Q: What does r2SCAN+rVV10 give for amorphous As31Ge7Se62 (remark: a learned potential made the glass)?
A: The lattice vibrational entropy at room temperature is 5.00 k_B per atom and the ZPE is 26.7 meV per atom.

Task: estimate the r2SCAN meta-GGA result for amorphous W53Zr28Al14Cu5 (remark: a learned potential made the glass).
Answer: lattice vibrational entropy at room temperature 4.29 k_B per atom and ZPE 29.6 meV per atom

Q: What does r2SCAN meta-GGA give for amorphous Co74Zr14Fe12 (remark: a learned potential made the glass; some cells are partly ordered)?
A: The lattice vibrational entropy at room temperature is 3.72 k_B per atom and the ZPE is 34.6 meV per atom.

Task: estimate the r2SCAN+rVV10 result for amorphous Ge15Te45Se40 (remark: a learned potential made the glass).
Answer: lattice vibrational entropy at room temperature 5.52 k_B per atom and ZPE 22.5 meV per atom

Q: What does r2SCAN+rVV10 give for amorphous Ge26As19Sn5Te50 (remark: a learned potential made the glass)?
A: The lattice vibrational entropy at room temperature is 5.45 k_B per atom and the ZPE is 21.9 meV per atom.

Q: What does r2SCAN+rVV10 give for glassy Te59Se30As11 (remark: a learned potential made the glass)?
A: The lattice vibrational entropy at room temperature is 5.86 k_B per atom and the ZPE is 19.4 meV per atom.

Task: estimate the r2SCAN+rVV10 result for glassy Ga2O3-In2O3-SnO2-ZnO (molar ratio 22.1:20.7:30:27.1) (remark: a learned potential made the glass).
Answer: lattice vibrational entropy at room temperature 2.53 k_B per atom and ZPE 65.2 meV per atom

Q: What does r2SCAN+rVV10 give for glassy Si0.83B0.17O0.59N0.88 (remark: a learned potential made the glass; the cells have voids)?
A: The lattice vibrational entropy at room temperature is 1.29 k_B per atom and the ZPE is 114 meV per atom.

Task: estimate the r2SCAN+rVV10 result for glassy ZrO2-La2O3 (molar ratio 75:25) (remark: a learned potential made the glass).
Answer: lattice vibrational entropy at room temperature 2.63 k_B per atom and ZPE 60.4 meV per atom

Task: estimate the r2SCAN+rVV10 result for glassy Te84Ga9Ge7 (remark: a learned potential made the glass).
Answer: lattice vibrational entropy at room temperature 5.92 k_B per atom and ZPE 18.4 meV per atom

Task: estimate the r2SCAN+rVV10 result for glassy Se39Te37As24 (remark: a learned potential made the glass).
Answer: lattice vibrational entropy at room temperature 5.54 k_B per atom and ZPE 21.9 meV per atom

Q: What does r2SCAN+rVV10 give for glassy HfO2-La2O3-Al2O3-SiO2 (molar ratio 46.8:21.3:20.6:11.3) (remark: a learned potential made the glass)?
A: The lattice vibrational entropy at room temperature is 2.41 k_B per atom and the ZPE is 71.6 meV per atom.

Task: estimate the r2SCAN+rVV10 result for glassy In2O3-HfO2-SiO2 (molar ratio 47.1:27.9:25) (remark: a learned potential made the glass).
Answer: lattice vibrational entropy at room temperature 2.50 k_B per atom and ZPE 69.4 meV per atom

Task: estimate the r2SCAN+rVV10 result for amorphous Hf80Y11Mg9 oxide (remark: a learned potential made the glass).
Answer: lattice vibrational entropy at room temperature 2.47 k_B per atom and ZPE 66.7 meV per atom

Q: What does r2SCAN+rVV10 give for glassy SiO2-B2O3-TiO2 (molar ratio 64.5:29:6.5) (remark: a learned potential made the glass; the cells have voids)?
A: The lattice vibrational entropy at room temperature is 1.68 k_B per atom and the ZPE is 114 meV per atom.

Q: What does r2SCAN meta-GGA give for melt-quenched amorphous Fe77P16C7 (remark: a learned potential made the glass)?
A: The lattice vibrational entropy at room temperature is 3.26 k_B per atom and the ZPE is 43.4 meV per atom.